Calculated properties

CaAgPdF6 (C2/c, monoclinic) | r2SCAN meta-GGA | cell volume (36 atoms) 541.8 Å³
LuAl3C3 (P63/mmc, hexagonal) | r2SCAN meta-GGA | unit cell volume (14 atoms) 169.5 Å³ | volume per atom 12.11 Å³